Calculated properties

orthorhombic Fe₂CoSi in Pmmm
functional: DFT (r2SCAN)
volume: 11.0 A^3/atom

orthorhombic MnFeCo₃Ni₃ in Cccm, +1% biaxial strain in the (001) plane
functional: DFT (r2SCAN)
volume: 11.2 A^3/atom